Computed values

| compound | symmetry | system | functional | remark | result |
|---|---|---|---|---|---|
| FeIrSr | Imma | - | SevenNet-0 (machine-learned potential) | - | average volume per atom 18.8 Å³ per atom |
| Cr4AlMnS8 | F-43m | calculated at 300 K | r2SCAN meta-GGA | metallic, and in good metals electrons carry most of the heat; the lattice part leaves out scattering by electrons, so may be too high | phonon thermal conductivity (κph) 9.6 W/mK; κL (isotopically pure) 9.7 W/mK; phonon thermal conductivity κph in grains of size 100 nm 4.7 W/mK; lattice component of thermal diffusivity 4.8 mm²/s; ρc_v 2.02 MJ/(m³ K); heat-capacity-weighted relative anharmonic linewidth (% of phonon frequency) 0.80 |
| PtRhNiSc | Pmmm | - | r²SCAN with spin–orbit coupling | - | μ_orb of Pt (spins ∥ c) 0.048 μ_B; μ_orb of Pt (spins ∥ b) 0.035 μ_B |
| AlFeLa2O6 | I4/m | +3% biaxial (001) strain at constant perpendicular cell length | HISS | not the ground state | largest local spin magnetic moment μ_spin 4.216 μ_B; total energy per atom referenced to zero strain 26.59 meV atom⁻¹; average in-plane normal stress (+ tensile, − compressive) 11.52 GPa |
| Ni2TiScH6 | Amm2 | - | r2SCAN meta-GGA | - | L* 71; color coordinate a* -2; b* (CIELAB color) -2; C* (CIELAB color) 3 |
| PtSbP | P2_1/c | - | r2SCAN meta-GGA | - | unscreened intraband plasma energy 1.60 eV; minimum unscreened plasma energy over polarizations 1.49 eV; energy of the lowest-lying plasmon 19.68 eV; solar energy absorption of an opaque layer 50 %; luminous transmittance T_lum for a 10 nm thin film 16 %; hyperbolic bandwidth 0.00 eV |
| Ti5La4O2S12 | Amm2 | - | r2SCAN meta-GGA | - | VBM offset between the two spin channels 0.05 eV; width of the fully spin-polarized energy window above the CBM 0.33 eV |
| NaGdS2O8 | P2_1/m | - | r2SCAN meta-GGA | - | formation energy relative to the convex hull 0.0 meV atom⁻¹; cohesive energy 5.03 eV/atom; D_calc 3.99 g/cm³ |